Simulation summary

When Ni4ZrTiHfSb4 (space group I-4) is calculated with N12, the volume of the conventional unit cell (Z = 2) is 412.9 Å³ and the volume per atom is 18.77 Å³. We ran PET-MAD-S 1.6 (machine-learned potential) on BiTi (space group P213) and found that its unit cell volume (Z = 4) is 173.7 Å³ and its volume per atom is 21.71 Å³. When Sr4SSe3 (space group P4/mmm) is calculated with r2SCAN meta-GGA, the unit-cell volume is 240.5 Å³, the number of atoms in the cell is 8 and the volume per atom is 30.06 Å³. When BeMgPH (space group P3m1) is calculated with r2SCAN meta-GGA, the unit cell volume is 48.30 Å³ and the number of atoms in the cell is 4. We ran SevenNet-l3i5 (machine-learned potential) on TiHf2NbO8 (space group Cm) and found that its unit cell volume (24 atoms) is 323.6 Å³. When In3PAsSb (space group Cm) is calculated with SevenNet-0 (machine-learned potential), the unit cell volume (12 atoms) is 367.1 Å³ and the volume per atom is 30.59 Å³. When CuBa2O3 (space group Immm) is calculated with r2SCAN meta-GGA, the unit cell volume is 204.2 Å³ and the number of atoms in the cell is 12. When La4O4Se3 (space group Amm2) is calculated with HSE06 hybrid DFT, the volume of the unit cell is 463.3 Å³ and the number of atoms in the cell is 22.